[r2SCAN+rVV10] tetragonal AlInP2(112) [zincblende (110)]/cubic MgAl2O4(110) interface: work of separation = 1.45 J m⁻², minimum distance across the interface d_min = 1.80 Å, interface dipole = 1.16 eV
[r2SCAN+rVV10] P63/mmc InGaO3(11-20) on Fm-3m MgO(100): work of separation = 1.05 J m⁻², minimum distance across the interface d_min = 2.19 Å, interface dipole = 0.68 eV
[r2SCAN+rVV10] tetragonal FePt(001)/normal spinel MgIn2S4(100) interface (remark: this method failed a lab check: work of separation): work of separation = 2.13 J m⁻²
[r2SCAN+rVV10] rhombohedral LaCuO2(01-12)/orthorhombic CoAsS(010) interface: work of separation = 0.83 J m⁻², minimum distance across the interface d_min = 2.05 Å, interface dipole = -1.10 eV
[r2SCAN+rVV10] Ag(111) bonded to HfC(001): work of separation = 1.71 J m⁻², metal–substrate work of adhesion Wa (not exceeding 2σ_metal) = 1.71 J m⁻², Young's contact angle = 67.9 deg, interlayer distance at the interface = 2.44 Å
[r2SCAN+rVV10] yellow TlI(111)/tetragonal Sr4As2O(001) interface: work of separation = 0.60 J m⁻², minimum distance across the interface d_min = 2.70 Å, interface dipole = 0.71 eV
[r2SCAN+rVV10] Pnma TiSi(110) on Pm-3n Nb3Pt(100), fit 3: work of separation = 3.79 J m⁻², minimum distance across the interface d_min = 2.37 Å, contact potential = 0.326 eV
[r2SCAN+rVV10] hexagonal ScB2(0001)/orthorhombic RuAs2(001) interface (remark: this method failed a lab check: work of separation): work of separation = 3.87 J m⁻²